Q: What does HSE06 give for L10 VIr (P4/mmm) ([110], [001] shear strain component = +5.4%)?
A: The lowest optical phonon at the zone centre (negative if imaginary) is 158.6 cm⁻¹.

Task: estimate the PBEsol result for Pb6S5Se (C2/m).
Answer: lowest optical phonon at the zone centre (negative if imaginary) 45.13 cm⁻¹

Q: What does PBEsol give for L12 PtPd3 (Pm-3m) (under biaxial strain of -3% in the (001) plane, other dimensions fixed)?
A: The lowest optical phonon at the zone centre (negative if imaginary) is 153.4 cm⁻¹.

Task: estimate the r²SCAN result for K2Te5 (C2/m).
Answer: lowest optical phonon at the zone centre (negative if imaginary) 45.79 cm⁻¹